Simulation summary

crystal & symmetry & functional & result \\
\hline
Pb$_5$SnSeS$_5$ & Pm, No. 6 & PET-OMat-S (machine-learned potential) & unit cell volume (12 atoms) 328.4 Å³; volume per atom 27.37 Å³ \\
Ir$_4$Cu$_3$CaO$_{12}$ & Im$\bar{3}$, No. 204 & DFT-r2SCAN & unit cell volume (40 atoms) 414.8 Å³ \\
Ga$_2$Au$_2$HfLa & P$\bar{6}$m2, No. 187 & SCAN+rVV10 & unit cell volume 121.5 Å³; number of formula units Z 1 \\
KAu3Te2 & P-3m1 & HSEsol & unit cell volume 192.8 Å³; number of formula units Z 1; volume per atom 32.14 Å³ \\